Computed values

* orthorhombic Au3Cu3Zn2 in Immm, #71: r2SCAN energy above hull 21 meV/atom, cohesive energy 3.23 eV/atom, states at Fermi level 0.23 per eV per atom, unenhanced Sommerfeld coefficient 4.32 mJ/(mol K²), density 13.23 g/cm³, formation energy with spin-orbit coupling -0.130 eV/atom
* orthorhombic Bi2TeZr6 in Amm2, #38: r2SCAN energy above hull 53 meV/atom, cohesive energy 5.02 eV/atom, states at Fermi level 0.74 per eV per atom, unenhanced Sommerfeld coefficient 15.66 mJ/(mol K²), density 8.57 g/cm³, formation energy with spin-orbit coupling -0.449 eV/atom
* tetragonal La4Se3Sn in I4/mmm, #139: r2SCAN+rVV10 energy above hull 0.0 meV/atom, cohesive energy 5.52 eV/atom, states at Fermi level 0.41 per eV per atom, unenhanced Sommerfeld coefficient 7.84 mJ/(mol K²), density 6.30 g/cm³, formation energy with spin-orbit coupling -1.959 eV/atom
* tetragonal BaGaIn2Ru in P4/mmm, #123: r2SCAN energy above hull 105 meV/atom, cohesive energy 3.61 eV/atom, states at Fermi level 0.66 per eV per atom, unenhanced Sommerfeld coefficient 7.80 mJ/(mol K²), density 6.85 g/cm³
* tetragonal La2Mn2O7Sr in I4mm, #107: r2SCAN+U energy above hull 13 meV/atom, states at Fermi level 0.07 per eV per atom, unenhanced Sommerfeld coefficient 1.8 mJ/(mol K²), density 6.30 g/cm³
* tetragonal Ag4Ca5Zn in P4/mmm, #123: r2SCAN energy above hull 35 meV/atom, cohesive energy 2.60 eV/atom, states at Fermi level 0.81 per eV per atom, unenhanced Sommerfeld coefficient 19.1 mJ/(mol K²), density 4.65 g/cm³
* ZrPdCuGa in F-43m: r2SCAN energy above hull 66 meV/atom, cohesive energy 4.68 eV/atom, states at Fermi level 0.34 per eV per atom, unenhanced Sommerfeld coefficient 3.20 mJ/(mol K²), density 8.76 g/cm³
* monoclinic Al4In2Y3 in C2/m, #12: r2SCAN energy above hull 50 meV/atom, cohesive energy 4.04 eV/atom, states at Fermi level 0.35 per eV per atom, unenhanced Sommerfeld coefficient 7.47 mJ/(mol K²), density 5.00 g/cm³
* rhombohedral Sb3Se4 in R-3m, #166: r2SCAN+rVV10 energy above hull 103 meV/atom, cohesive energy 2.91 eV/atom, states at Fermi level 0.42 per eV per atom, unenhanced Sommerfeld coefficient 6.93 mJ/(mol K²), density 5.97 g/cm³, formation energy with spin-orbit coupling -0.169 eV/atom
* Ag2ZrAl in Fm-3m: r2SCAN energy above hull 110 meV/atom, cohesive energy 3.92 eV/atom, states at Fermi level 0.33 per eV per atom, unenhanced Sommerfeld coefficient 3.16 mJ/(mol K²), density 7.72 g/cm³
* orthorhombic B6Nb2TiV2 in Cmmm, #65: r2SCAN energy above hull 44 meV/atom, cohesive energy 6.72 eV/atom, states at Fermi level 0.22 per eV per atom, unenhanced Sommerfeld coefficient 5.6 mJ/(mol K²), density 6.18 g/cm³
* orthorhombic AuGaLa4N in Cmcm, #63: r2SCAN energy above hull 67 meV/atom, cohesive energy 4.70 eV/atom, states at Fermi level 0.91 per eV per atom, unenhanced Sommerfeld coefficient 15.05 mJ/(mol K²), density 7.12 g/cm³, formation energy with spin-orbit coupling -0.882 eV/atom